CoFe₆Ge [#166] by r2SCAN with spin-orbit coupling in second variation => orbital contribution μL to the moment of the most magnetic atom in r²SCAN 0.042 μB
TcRb₂Br₂Cl₄ [#139] by r2SCAN+rVV10 => average technetium spin moment with its induced spin polarisation included 3 μB